{"compound": "monoclinic Sc2Sb2Se3Te3", "space_group": "#6", "method": "SG4", "remark": "doubtful: the cells may differ in a second way, such as a distortion that only some of them made, so their differences needn't come from the stated change", "atomic volume [A^3/atom]": 27}
{"compound": "Cs2Au2SnS4", "space_group": "Fddd", "method": "r2SCAN+rVV10", "m*h,∥c [mₑ]": 2.0, "hole effective mass along a [mₑ]": 2.0, "hole mass along the b-axis [mₑ]": 4.0}
{"compound": "MoSTe/PdS2 bilayer", "method": "r2SCAN+rVV10", "interlayer binding energy per unit area [meV/Å²]": 16.9, "interlayer separation [angstrom]": 3.49, "interfacial dipole [eV]": -0.0726}
{"compound": "PrV2Al20", "space_group": "Fd-3m", "method": "r²SCAN", "volume-normalised absorption cross-section of a small spherical particle in water over 400–700 nm [μm²/μm³]": 11, "volume-normalised absorption cross-section of a small spherical particle in water over 700–1350 nm [μm²/μm³]": 2.4}